{"formula": "orthorhombic CdSnSbP", "sg": "I212121, No. 24", "xc": "HSE06", "calculated smallest direct band-gap energy E_g,dir [eV]": 0.38, "calculated band gap with SOC [eV]": 0.23, "calculated minimum direct band gap with spin-orbit coupling [eV]": 0.23}
{"formula": "tetragonal LaYZn2As2O2", "sg": "P4mm, No. 99", "case": "free holes", "xc": "HSE06 + spin-orbit coupling", "Seebeck coefficient α for a doping density of 1e+18/cm³ at 300 K [μV/K]": 456, "Seebeck coefficient α for a doping density of 1e+19/cm³ at 300 K [μV/K]": 274, "Seebeck coefficient α for a doping density of 1e+20/cm³ at 300 K [μV/K]": 148, "Seebeck coefficient α for a doping density of 1e+21/cm³ at 300 K [μV/K]": 49}
{"formula": "Co2FeAl", "sg": "P4/mmm", "xc": "r2SCAN", "ε_1 at 633 nm": 11, "imaginary part of the dielectric function at 633 nm": 29}
{"formula": "monoclinic AgScP2O7", "sg": "P21/c, No. 14", "xc": "r2SCAN", "remark": "without LO-TO splitting", "highest optical phonon frequency at Γ [1/cm]": 1245}